| Formula | Symmetry | Method | Remark | Result |
|---|---|---|---|---|
| Nb$_{3}$Sc$_{2}$C$_{4}$ | C2/m, monoclinic | GGA-PBEsol | - | cell volume (18 atoms) 227.3 Å³ |
| Tl$_{3}$SCl | C2/m, monoclinic | r2SCAN+rVV10 | - | cell volume (20 atoms) 596.6 Å³ |
| Mg3La3TlGa2 | P-6 | PET-OMat-S (machine-learned potential) | - | cell volume 241.5 Å³; number of formula units Z 1 |
| Ge2S3Se | Cm | MACE-MPA-0+D3(BJ) (machine-learned potential) | - | cell volume (12 atoms) 312.7 Å³ |
| FeUSe$_{3}$ | Cmcm, orthorhombic | r²SCAN | doubtful: it relaxed to a cell whose proportions differ from the given one's by over 8% | cell volume 443.5 Å³; number of atoms in the cell 20; volume per atom 22.18 Å³ |
| SnGaO$_{2}$ | P$\bar{3}$, trigonal | r2SCAN+rVV10 | - | cell volume 742.6 Å³; number of formula units Z 12; volume per atom 15.47 Å³ |
| CaSi$_{2}$B$_{2}$O$_{8}$ | P2$_{1}$/c, monoclinic | r²SCAN | - | cell volume (52 atoms) 547.6 Å³; volume per atom 10.53 Å³ |
| FeMn$_{2}$Ta$_{3}$ | P4/mmm, tetragonal | r²SCAN | - | cell volume (Z = 1) 84.99 Å³ |
| CeCs$_{2}$I$_{2}$Br$_{4}$ | I4/mmm, tetragonal | r2SCAN+rVV10 | - | cell volume 721.3 Å³; number of atoms in the cell 18; volume per atom 40.07 Å³ |
| Cd2WMoN4 | P-6m2 | r²SCAN | - | cell volume 91.19 Å³; number of formula units Z 1 |
| Li2HgSiS3Se | Cm | BEEF-vdW | - | cell volume (16 atoms) 352.2 Å³ |
| Rh2IrPtAl4 | P4/mmm | r²SCAN | - | cell volume (Z = 1) 108.6 Å³ |
| Mo$_{3}$Nb$_{3}$Ge$_{2}$Si | P$\bar{6}$2m, hexagonal | HSE | - | cell volume 139.8 Å³; number of formula units Z 1 |
| Mg$_{2}$SrTeO$_{6}$ | R$\bar{3}$, rhombohedral | HSE | - | cell volume (hexagonal axes, Z = 3) 378.7 Å³ |
| AlB2-type NbB2 | P6/mmm | GGA-PBE | - | cell volume (Z = 1) 27.72 Å³ |
| RuPdAlGa | Pmmm | PET-OMAD-S (machine-learned potential) | - | cell volume (4 atoms) 54.10 Å³ |
| NbO2 | R-3m | rev-vdW-DF2 | - | cell volume (hexagonal axes, Z = 3) 107.0 Å³ |
| Co$_{2}$Te$_{3}$ | R$\bar{3}$, rhombohedral | GGA-PBEsol | - | cell volume (hexagonal axes) 590.1 Å³; number of formula units Z 6 |
| indium gallium aluminum antimonide (In₃GaAlSb₅) | Cm | r²SCAN | - | cell volume 652.8 Å³; number of atoms in the cell 20 |
| Ga$_{3}$Au$_{4}$Sb$_{3}$ | P3m1, trigonal | r²SCAN | - | cell volume 221.5 Å³; number of formula units Z 1; volume per atom 22.15 Å³ |
| Pd$_{4}$La$_{2}$As$_{3}$Sb | P$\bar{4}$m2, tetragonal | N12 | - | cell volume 196.6 Å³; number of formula units Z 1 |
| Sc$_{7}$Sb$_{9}$S$_{24}$ | P1, triclinic | r2SCANh | - | cell volume 923.2 Å³; number of formula units Z 1; volume per atom 23.08 Å³ |
| Mg$_{2}$SSe | P$\bar{4}$m2, tetragonal | GGA-PBEsol | - | cell volume 97.11 Å³; number of formula units Z 1 |
| Ni$_{2}$Co$_{2}$SiGe$_{3}$ | Pm, monoclinic | GGA-PBEsol | - | cell volume 100.6 Å³; number of formula units Z 1 |